Calculated properties

PBEsol gives ThIr3B2 (P6/mmm) a cell volume (6 atoms) of 82.08 Å³.
r2SCAN predicts that SrNbN3 (Immm) has a cell volume of 345.8 Å³, a number of formula units Z of 4 and a volume per atom of 17.29 Å³.
r2SCAN+D3(BJ)-ATM predicts that Rb3Na2I5 (Immm) has a cell volume (20 atoms) of 813.5 Å³.
BEEF-vdW gives BaNi2Sb2 (I4/mmm) a cell volume (Z = 2) of 235.2 Å³ and a volume per atom of 23.52 Å³.
PBEsol predicts that CaLaPTe (R3m) has a cell volume (hexagonal axes) of 346.5 Å³ and a number of formula units Z of 3.
r2SCAN+rVV10 gives La2Au2Cd (P4/mbm) a cell volume (Z = 2) of 261.8 Å³ and a volume per atom of 26.18 Å³.
PBEsol gives AuCu7O4 (P2/m) a cell volume of 158.1 Å³, a number of formula units Z of 1 and a volume per atom of 13.18 Å³.
PET-MAD-S 1.6 (machine-learned potential) gives Sn2GeSi (C2/m) a cell volume of 443.2 Å³ and a number of formula units Z of 4.